DFT results

cubic CaVO3 (Pm-3m) by HSE06 (remark: doubtful; another spin order may be lower) → total moment μ_tot 1.0 μB per formula unit
La2MgSi2 (Cmmm) by r2SCAN → total moment μ_tot 0.00 μB per formula unit
Cu2CdSnTe3S (Cm) by r2SCAN+rVV10 → total moment μ_tot 0.00 μB per formula unit
Ca3HfMn2O9 (P-3m1) by HSE06 → total moment μ_tot 0.00 μB per formula unit
LaErCu2Si2 (P-3m1) by PBEsol (remark: another spin order may be lower) → total moment μ_tot 2.71 μB per formula unit
TiTaO4 (I-4m2) by r2SCAN (remark: the magnetic order is undecided) → total moment μ_tot 0.79 μB per formula unit
CuSiB6 (Aea2) by HSEsol → total moment μ_tot 0.00 μB per formula unit
Th7Os3 (P6_3mc) by r2SCAN → total moment μ_tot 0.00 μB per formula unit
HfIrGe (Pnma) by r2SCAN → total moment μ_tot 0.00 μB per formula unit
Hg3(BF4)F (C2) by optB86b-vdW → total moment μ_tot 0.00 μB per formula unit
orthorhombic CaCl2 (Pnnm) by HSE06 → total moment μ_tot 0.00 μB per formula unit
MnMoGe2 (P21) by LDA (remark: another spin order may be lower) → total moment μ_tot 2.24 μB per formula unit
BiScTe3 (P21/m) by r2SCAN+rVV10 → total moment μ_tot 0.00 μB per formula unit
Ce5Fe2B6 (R-3m) by r2SCAN → total moment μ_tot 0.85 μB per formula unit
MoNi9Sn2 (P4/mmm) by r2SCAN → total moment μ_tot 0.80 μB per formula unit
PaO(IO4) (P2_12_12_1) by r2SCAN → total moment μ_tot 0.00 μB per formula unit
Co3AgAl4 (Im-3m) by r2SCAN (remark: another spin order may be lower) → total moment μ_tot 2.37 μB per formula unit
BaIrSnO6 (P312) by r2SCAN (remark: not the ground state) → total moment μ_tot 3.00 μB per formula unit
calcite CaCO3 (R-3c) by HSE06 → total moment μ_tot 0.00 μB per formula unit
ScMn2Al5 (I4/mmm) by r2SCAN → total moment μ_tot 0.00 μB per formula unit
Cu5Al (P-62m) by r2SCAN → total moment μ_tot 0.00 μB per formula unit
CsY21Ni14Si14Cl14 (P-3) by r2SCAN+rVV10 → total moment μ_tot 0.00 μB per formula unit
Tl2SnSe2 (R-3m) by r2SCAN+rVV10 → total moment μ_tot 0.00 μB per formula unit
RuSb (Pnma) by r2SCAN+rVV10 → total moment μ_tot 0.00 μB per formula unit
Sr2NiOsO6 (I4/m) by r2SCAN → total moment μ_tot 4.0 μB per formula unit
RbSbS2 (C2/c) by r2SCAN+rVV10 → total moment μ_tot 0.00 μB per formula unit
half-Heusler ZrPdSn by r2SCANh → total moment μ_tot 0.00 μB per formula unit
SnIr2O6 (Pbcn) by r2SCAN+rVV10 → total moment μ_tot 0.00 μB per formula unit
chromium orthovanadate (Cc) by r2SCAN+rVV10 → total moment μ_tot 3.0 μB per formula unit
Pr5OsTl2 (Pbam) by r2SCAN (remark: 4f moments left out) → total moment μ_tot 0.00 μB per formula unit
CaCuNiTe3 (P3) by r2SCAN → total moment μ_tot 0.21 μB per formula unit
SrCrGeO5 (C2/c) by r2SCAN (remark: another spin order may be lower) → total moment μ_tot 2.0 μB per formula unit